Within r2SCAN meta-GGA, the point defect He_i in B2 MnNi in Pm-3m, cubic is found to have a binding energy of one added He atom of -4.55 eV, a volume that one added He atom takes up of 8.3 Å³ and a change of the cell's net moment with one He atom added of -1.42 μB.
Within r2SCAN meta-GGA, the point defect He_i in V4AlC3 MAX phase is found to have a binding energy of one added He atom of -4.14 eV, a volume that one added He atom takes up of 6.1 Å³ and a change of the cell's net moment with one He atom added of 0.00 μB.